## hexagonal Al6Ba5 in P-6m2, No. 187
DFT-r2SCAN results
conventional cell volume: 359.1 Å³
number of formula units Z: 1

## Ba3SrMg4 in Im-3m
HSEsol results
unit-cell volume: 632.4 Å³
number of formula units Z: 2

## triclinic RhHf7P16O56 in P1, No. 1
DFT-r2SCAN results
conventional cell volume: 1134 Å³
number of formula units Z: 1

## orthorhombic GaAlNb4 in Cmmm, No. 65
PET-OMat-S (machine-learned potential) results
unit cell volume: 210.5 Å³
number of atoms in the cell: 12

## monoclinic AgRbAsCl6 in C2, No. 5
DFT-HSE06 results
volume of the unit cell: 583.6 Å³
number of formula units Z: 2
volume per atom: 32.42 Å³

## monoclinic GaSeCl in P2_1/m, No. 11
r2SCAN+D3(BJ) results
unit cell volume (Z = 2): 156.4 Å³
volume per atom: 26.06 Å³

## triclinic Cu3As2O8 in P-1, No. 2
DFT-HSE06 results
remark: not the ground state
cell volume (Z = 1): 159.5 Å³
volume per atom: 12.27 Å³

## hexagonal Al6Be3Ni2La in P6/mmm, No. 191
DFT-PBE results
unit cell volume: 182.6 Å³
number of formula units Z: 1

## orthorhombic Pd3NaH2 in Cmmm, No. 65
DFT-r2SCAN results
conventional cell volume: 162.2 Å³
number of atoms in the cell: 12

## hexagonal CuLa3GeS7 in P6_3, No. 173
DFT-r2SCAN results
volume of the conventional unit cell (24 atoms): 551.0 Å³
volume per atom: 22.96 Å³

## hexagonal AuNi3 in P6_3/mmc, No. 194
DFT-r2SCAN results
conventional cell volume: 98.84 Å³
number of atoms in the cell: 8

## Ru7Co in Fm-3m
HISS results
unit cell volume (Z = 4): 407.3 Å³

## tetragonal SnSr2O4 in P4_2/ncm, No. 138
DFT-r2SCAN results
unit cell volume: 416.6 Å³
number of formula units Z: 4
volume per atom: 14.88 Å³

## orthorhombic Sn4Se2STe in Cmmm, No. 65
DFT-r2SCAN results
unit-cell volume: 442.3 Å³
number of formula units Z: 2

## GeSi7 in R-3m
DFT-r2SCAN results
unit-cell volume (hexagonal axes, 48 atoms): 980.6 Å³

## tetragonal Pd3Pt4Ir in I4/mmm, No. 139
PET-OMat-S (machine-learned potential) results
volume of the unit cell: 244.7 Å³
number of atoms in the cell: 16

## Ba2NiOsO6 in Fm-3m
r2SCAN+U results
volume of the unit cell: 522.4 Å³
number of atoms in the cell: 40

## Mo3Fe3SnGe in Pm
DFT-PBE results
unit-cell volume: 118.3 Å³
number of atoms in the cell: 8
volume per atom: 14.79 Å³

## trigonal TiScB2Cl2 in P3m1, No. 156
DFT-PBEsol results
unit cell volume: 87.60 Å³
number of formula units Z: 1

## monoclinic PdCuCsS5 in P2_1/m, No. 11
r2SCAN+rVV10 results
unit cell volume (Z = 2): 365.0 Å³

## hexagonal ScSb in P6_3/mmc, No. 194
DFT-r2SCAN results
cell volume (Z = 2): 125.6 Å³

## theta-Al2O3 in C2/m, No. 12
PET-OMAD-S (machine-learned potential) results
cell volume V: 188.7 Å³
number of formula units Z: 4

## cubic Co6Bi4O19 in I23, No. 197
DFT-r2SCAN results
cell volume (Z = 2): 624.7 Å³
volume per atom: 10.77 Å³

## monoclinic Na2CaS2O8 in C2/c, No. 15
DFT-r2SCAN results
conventional cell volume (Z = 4): 656.2 Å³

## YWN3 in Cmcm
DFT-HSE06 results
volume of the unit cell: 270.9 Å³
number of atoms in the cell: 20

## monoclinic AlPO4 in P2_1, No. 4
DFT-PBE results
unit cell volume: 194.7 Å³
number of formula units Z: 2

## CuPd5In2SnSb in Pm
DFT-r2SCAN results
cell volume: 186.6 Å³
number of atoms in the cell: 10

## orthorhombic N2H8Br4 in Cmce, No. 64
r2SCAN+rVV10 results
cell volume: 927.4 Å³
number of formula units Z: 4
volume per atom: 16.56 Å³

## In17CmAs6Se36 in P1
r2SCAN+rVV10 results
volume of the conventional unit cell: 1648 Å³
number of atoms in the cell: 60

## trigonal Ga2NAs in P3m1, No. 156
MACE-MPA-0 (machine-learned potential) results
cell volume V: 69.25 Å³
number of formula units Z: 1

## monoclinic NaKSe2S in P2_1, No. 4
r2SCAN+rVV10 results
cell volume V (Z = 2): 258.3 Å³
volume per atom: 25.83 Å³

## AlSb in F-43m
PET-OMAD-S (machine-learned potential) results
cell volume V: 233.2 Å³
number of formula units Z: 4